Calculated properties

MnPd₂Pt₈ in C2/m, #12
functional: DFT-r2SCAN
atomic volume: 15.1 Å^3/atom

AuSnF₆ in P1̄, #2
functional: r²SCAN+rVV10
electron effective mass at 12° from [101̄]: 22 m0
electron effective mass at 6° from [111]: 42 m0

TiIrAuZn in P4mm
functional: DFT-r2SCAN
unscreened free-electron (Drude) plasma energy: 4.53 eV
minimum Drude plasma frequency over polarization directions: 4.42 eV
lowest-energy plasmon: 12.64 eV
−ε1/ε2 at 633 nm: 0.04
solar absorptance at zero transmittance: 42 %
visible light transmittance of a 10 nm film: 23 %

BaZn₃ in P4/mmm, #123
functional: PET-OMat-S (machine-learned potential)
remark: without LO-TO splitting
highest optical phonon frequency at Γ: 131 cm⁻¹

Ag₂PbIrBr₈ in P2/m, #10
functional: r²SCAN+rVV10
net spin moment with SOC: 0.00 μB per formula unit

Ca2SnTe3 in P-3m1
functional: r²SCAN+rVV10
me*: 0.44 m0

Mg8Ga2Al in Immm
functional: DFT-r2SCAN
Mg–Ga nearest-neighbor distance: 2.82 angstrom
Mg–Al nearest-neighbor distance: 2.95 angstrom
NN Mg–Mg separation: 2.99 angstrom

Na2AuGaF6 in C2/m
functional: DFT-HSE06
me*: 0.80 m0

ferroelectric orthorhombic HfO₂(100)/Sr₂Ge(100) heterojunction
functional: r²SCAN+rVV10 with HSE06 band edges
valence band offset ΔEv (positive if lower in Sr₂Ge): -5.16 eV
conduction band offset ΔEc (positive if lower in Sr₂Ge): 0.102 eV

Tl₄SnS₄ in P2₁/c, #14
functional: r²SCAN+rVV10
formation energy: -0.50 eV/atom

MgTa₃Ru₄ in Pmmm, #47
functional: DFT-r2SCAN
5d-projected local density of states at the Fermi level per eV per tantalum atom: 0.40
4d-projected local density of states at the Fermi level per eV per ruthenium atom: 0.40

ordered La₃CuSi₀.₅Ge₀.₅Se₇ in P3, #143, -3.6% [11̄00] uniaxial strain
functional: PET-MAD-S 1.6 (machine-learned potential)
lowest Γ-point phonon frequency excluding acoustic modes (imaginary reported as negative): 27.85 cm⁻¹